r2SCAN+rVV10 gives the (20-1) surface plane of Bi2Mo3Te3 (P21/m) (remark: perhaps lowered by a distortion) a surface energy of 0.23 J/m². DFT-r2SCAN predicts that the (001) surface of Sr3Pb2MgO8 (Pm) (remark: may be polar) has a surface energy of 0.90 J/m². DFT-PBEsol predicts that the (100) surface plane of fcc Cu has a surface energy of 1.84 J/m². Experiment gives it a surface energy of 1.7 J/m² (single crystal, (100) face, 300 K). DFT-r2SCAN gives the (10-10) surface of YbPdSn (P-62m) (ending in half a plane of YbPdSn over Sn) a surface energy of 1.11 J/m². DFT-r2SCAN predicts that the (10-11) surface plane of KBO2 (R-3c) has a surface energy of 0.35 J/m². DFT-r2SCAN gives the (0001) surface plane of Li5Hf3Ti4Te14 (P-3m1) a surface energy of 0.05 J/m². DFT-r2SCAN gives the (11-1) surface plane of ZrIr (P21/m) a surface energy of 1.83 J/m². DFT-r2SCAN predicts that the (10-1) surface of AlPO4 (P21/c) has a surface energy of 0.03 J/m². DFT-r2SCAN gives the (10-10) surface of Mn3Al10 (P63/mmc) a surface energy of 1.37 J/m². DFT-r2SCAN predicts that the (21-31) surface of Zn3BeSi2O8 (R3) has a surface energy of 1.17 J/m². DFT-r2SCAN predicts that the (011) surface plane of Pb6CdTeO10 (C2221) (top layer 2 Pb (out of Pb2O2), then 2 O (out of Pb2O2) and PbO) has a surface energy of 0.42 J/m². r2SCAN+rVV10 gives the (01-18) surface plane of ZnGaSbTe (R3m) a surface energy of 0.56 J/m². r2SCAN+rVV10 gives the (103) surface plane of InSn3Sb (Imma) a surface energy of 0.61 J/m². DFT-r2SCAN predicts that the (031) surface plane of Cu3TeS2 (Imm2) has a surface energy of 0.44 J/m². r2SCAN+D3(BJ)-ATM predicts that the (10-10) surface plane of Zr3Au3Cu2 (P-62m) (11.9 Å film) has a surface energy of 1.94 J/m². DFT-PBEsol predicts that the (11-20) surface of SnGe4S4Te (R3m) (3.9 Å film) has a surface energy of 0.21 J/m².